First-principles data

r²SCAN+rVV10 predicts that glassy Ge–Si–Te (12 at.% Ge, 30 at.% Si and 58 at.% Te) (remark: a learned potential made the glass) has a material density of 4.50 g/cm^3.
HSE06+D3 predicts that BiS2 (bismuth disulfide) (space group C2/m, monoclinic) (at the lattice parameters of SbS2) has an average nearest-neighbor distance ⟨dNN⟩ of 2.393 Å and a mean distance d_avg of the 5 nearest atoms from the Bi site of 2.739 Å.
rVV10 gives C5RuSe5 (space group C2/c, monoclinic) a lowest optical-branch frequency at the BZ center (negative for an imaginary mode) of 12.95 cm⁻¹.
HSEsol predicts that the lanthanum tin iodide La2SnI2 (space group P-3m1, trigonal) has a calculated direct gap Eg,dir of 0.656 eV.
r²SCAN with spin–orbit coupling predicts that intermetallic Ti2WFe (space group P4/mmm, tetragonal) has a μ_orb of Fe (spins ∥ c) of 0.052 μ_B and a local orbital moment on Fe for spin quantisation along the a axis of 0.070 μ_B.
r2SCAN meta-GGA predicts that the yttrium ruthenium rhodium boride YRu2RhB2 (space group Cmmm, orthorhombic) has an a-axis lattice constant of 5.541 Å, a b-axis lattice constant of 9.390 Å, a cell length c of 3.011 Å, a D_calc of 8.807 g/cm^3 and an average nearest-neighbor distance ⟨dNN⟩ of 2.317 Å.
r²SCAN+rVV10 predicts that OsCs2Br5Cl (space group I4mm, tetragonal) has a magnetization M of 0.0 μ_B/atom.
BEEF-vdW predicts that intermetallic BaZnGa2Al (space group I-4m2, tetragonal) has a formation enthalpy of -0.4 eV/atom.
r²SCAN with spin–orbit coupling gives electrons in RbPt2S3 (space group R-3m) a maximum PF/τ at 300 K of 12 ×10¹⁰ W/(m K² s), a maximum PF/τ at 600 K of 30 ×10¹⁰ W/(m K² s) and a maximum PF/τ at 900 K of 42 ×10¹⁰ W/(m K² s).
r2SCAN meta-GGA gives BaLa3Ru (space group Pmmm) an average volume per atom of 40 A^3/atom.
r2SCAN meta-GGA predicts that CePdIn (space group P-62m) has a magnetization M of 0.0 μ_B/atom.
r²SCAN+U+rVV10 gives the cesium mercury cobalt chloride Cs2HgCoCl6 (space group Fm-3m, cubic) an energy separation to the next valence band of the same spin of 0.44 eV.